Task: estimate the GGA-PBE result for RbH2PO4 [P21/m].
Answer: shortest interatomic distance involving Rb 3.019 Å